DFT results

At the r2SCANh level, Pb2ZnWO6 (lead zinc tungstate) [Imm2] shows a theoretical minimum direct band gap of 3.99 eV and a ρ_calc of 9.10 g/cm^3. At the r2SCAN+rVV10 level, CsRbBr5Cl [Pmc2_1] (without spin polarization) shows a ρ_calc of 3.91 g/cm^3 and a cohesion energy of 2.44 eV/atom.